Calculated properties

compound & space group & system & method & result \\
\hline
wurtzite aluminum nitride & P63mc, No. 186 & Si_Al–Y_Al & HSE06 & binding energy of the complex for EF at the VBM (> 0 is attractive) 0.01 eV; binding energy of the complex for EF at midgap (> 0 is attractive) 0.13 eV; binding energy of the complex for EF at the CBM (> 0 is attractive) 0.59 eV; binding energy of the complex for neutral pair from neutral constituents (> 0 is attractive) 0.49 eV \\
CsY2TlTe4 & P-6m2, No. 187 & biaxially strained by -1.2% in the (0001) plane & r²SCAN & reciprocal of the direction-averaged inverse hole effective mass 0.595 m_e; E(ε) − E(0) 2.068 meV/atom; direction-averaged in-plane stress σip (positive for tension) -0.725 GPa \\